Calculated properties

Calculations on Mg30MnCrO32 (P4/mmm) with r²SCAN+U yield a local magnetic moment on Mn of 4.20 μ_B and a local magnetic moment on Cr of 3.17 μ_B. With HSE06, we obtain for HfMnAs2 (P-6m2) a calculated electronic band gap of 0.00 eV. Calculations on rhombohedral NbMn3Li4S8 (R-3m) with r2SCAN yield a magnetic moment of 0.88 Bohr magnetons per atom. Calculations on KCl(100) covered by BaO(100) with r²SCAN+rVV10 with HSE06 band edges yield a hole barrier from the film into the substrate of 3.02 eV and an electron barrier from the substrate into the film of -0.343 eV. With r2SCAN, we obtain for tetragonal MnZr2Sc (I4/mmm) a density of states at the Fermi energy of 1.05 per eV per atom. Calculations on monoclinic Tc2RaO8 (C2/m) with r2SCAN yield an energy above hull (E_hull) of 0.0 meV atom⁻¹, a cohesive energy (E_coh) of 5.30 eV per atom, a ρ of 4.85 g/cm3 and a formation enthalpy with spin-orbit coupling of -1.964 eV per atom. With r²SCAN+rVV10, we obtain for monoclinic Ba2SiSe2S2 (P21/m) a normalized first moment of the occupied S 3p projected density of states about the VBM of -2.15 eV. With PET-OMat-S (machine-learned potential), we obtain for trigonal Zn2MgS2Se (P3m1) a B_0 of 59 GPa. With MACE-MPA-0 (machine-learned potential), we obtain for rhombohedral Pd3Mo (R-3m) a wavenumber of the lowest-lying optical phonon at the Brillouin zone centre (negative if imaginary) of 70.28 1/cm. Calculations on tetragonal Sc3MgS4 (I4/mmm) with r2SCAN yield a V/N of 17.7 Å^3/atom. Calculations on monoclinic NaGeTeO5 (C2/c) with r2SCAN yield a formation energy of -1.49 eV per atom. Calculations on AlGaN2(0001) contacted by LaCo5 with r²SCAN with HSE06 band edges (remark: this method failed its lab check) yield a Φ_Bn of 1.57 eV and a Φ_Bp of 2.61 eV. Calculations on MoSe2(0001) with a SrHCl(001) overlayer with r²SCAN+rVV10 yield an ideal work of separation (W_sep) of 0.240 J/m², a minimum distance across the interface d_min of 3.51 Å and a potential step due to the interface dipole of 0.0577 eV. Calculations on triclinic VCrO3 (P1) with r²SCAN+U yield an energy above hull (E_hull) of 9 meV atom⁻¹ and a ρ of 5.05 g/cm3. With r²SCAN+rVV10, we obtain for monoclinic ordered Cd0.5Zn0.5Se (Cm) (at 300 K) a median phonon mean free path for heat conduction of 93 nm, a thermal-conductivity-weighted median phonon group velocity of 1.9 km s⁻¹ and a median relaxation time of heat-carrying phonons of 52 ps. With r²SCAN+rVV10, we obtain for monoclinic Sr3Se2I2 (C2/m) a m_e* (DOS) of 0.66 m0, an effective conduction band density of states (300 K) of 1.3e+19 per cm³, an E_CB2 − E_CB1 of 1.26 eV, a hole mass of 1.5 m0, a hole DOS mass m_dh of 1.7 m0 and an effective density of states in the valence band at room temperature of 5.5e+19 per cm³. Calculations on In3Ga2AlSb6 (P-4m2) with HSE06 yield a calculated smallest direct gap of 0.628 eV. Calculations on trigonal FeMg2BaH8 (P-3m1) with r2SCAN yield a square root of the per-axis mean-square displacement (MSD) of Ba at 0 K of 0.038 Å, a square root of the per-axis mean-square displacement (MSD) of Mg at 0 K of 0.057 Å, a square root of the per-axis mean-square displacement (MSD) of Fe at 0 K of 0.040 Å and a square root of the per-axis mean-square displacement (MSD) of H at 0 K of 0.141 Å. Calculations on hexagonal AlTe (P63/mmc) with HSE06+D3 yield a calculated smallest direct gap of 2.60 eV, a ρ of 4.36 g/cm3 and a formation energy ΔE_cp relative to the most competing phases of 16 meV atom⁻¹. Calculations on holes in Ag2SiTe3 (Cmc21) with HSE06 with spin–orbit coupling yield a thermopower S with 1e+18 carriers/cm³ at 900 K of 628 uV/K, a thermopower S with 1e+19 carriers/cm³ at 900 K of 444 uV/K, a thermopower S with 1e+20 carriers/cm³ at 900 K of 259 uV/K and a thermopower S with 1e+21 carriers/cm³ at 900 K of 102 uV/K. Calculations on monoclinic TaMg2N3 (C2/m) with r2SCAN yield a 11 component of the elastic stiffness tensor in Voigt notation of 453 GPa, a 12 component of the elastic stiffness tensor in Voigt notation of 106 GPa, a 13 component of the elastic stiffness tensor in Voigt notation of 65.7 GPa, a 22 component of the elastic stiffness tensor in Voigt notation of 457 GPa, a 23 component of the elastic stiffness tensor in Voigt notation of 65.5 GPa and a 33 component of the elastic stiffness tensor in Voigt notation of 419 GPa. With r2SCAN, we obtain for orthorhombic CrBi2O6 (Aea2) an energy separation ΔE to the next valence band of 0.05 eV. With r²SCAN+U, we obtain for rhombohedral Mn3MgO7 (R-3) (at 300 K) a cubic anharmonic force as a percentage of the harmonic force at classical thermal displacements of 13, a four-phonon share of heat-carrying phonon scattering in per cent of 3 and a percentage contribution of tunneling to thermal conductivity of 1. With r2SCAN, we obtain for the 119Sn Mössbauer effect in monoclinic SnZn3Ir2Ca2 (Cm) a Sn Mössbauer isomer shift with respect to CaSnO3 or SnO2 of 1.80 mm/s, a Sn quadrupole splitting of -0.57 mm/s, a V_zz(Sn) of 6.33 ×10²¹ V/m² and an EFG asymmetry (Sn) of 0.77. Calculations on TlBa3IrO6 (R-3c) with r2SCAN yield an electron effective mass of 0.87 m0. With r²SCAN with spin–orbit coupling, we obtain for orthorhombic CuBi2KS4 (Cmc21) a VB spin splitting of 1 meV, a valence-band spin-splitting strength α_v of 0.09 eV Å, a conduction-band spin splitting of 100 meV and a conduction-band spin-splitting coefficient α of 1.2 eV Å. Calculations on cubic CuPd7 (Fm-3m) with GFN1-xTB (tight binding) yield a wavenumber of the lowest-lying optical phonon at the Brillouin zone centre (negative if imaginary) of 80.50 1/cm. Calculations on TlAsS2(001) with an Al(110) overlayer with r²SCAN+rVV10 (remark: this method failed a lab check: work of separation) yield an ideal work of separation (W_sep) of 0.779 J/m². With r2SCAN, we obtain for SrLaZnRuO6 (Pc) a V/N of 12.4 Å^3/atom. Calculations on Al3CrS6 (R3) with r2SCAN yield a number of electrons in occupied 3p states per Al atom of 1.7, a number of electrons in occupied 3d states per Cr atom of 4.7, a normalized first moment of the occupied Cr 3d projected density of states about the VBM of -1.77 eV, a number of electrons in occupied 3p states per S atom of 4.7 and a normalized first moment of the occupied S 3p projected density of states about the VBM of -2.61 eV. With r²SCAN+rVV10, we obtain for triclinic C4H11N9O8 (P-1) a number of electrons in occupied 2p states per N atom of 3.0 and a normalized first moment of the occupied N 2p projected density of states about the VBM of -5.26 eV. Calculations on hexagonal AlHgSc (P63/mmc) with r2SCAN (remark: the magnetic order is undecided) yield a largest site-resolved magnetic moment of 0.17 μ_B, a μ_0M of 0.00 T, an abs((N_↑ − N_↓)/(N_↑ + N_↓)) at E_F of 0.00 % and an energy by which FM order is favored over the best competing order of -1.3 meV per magnetic atom.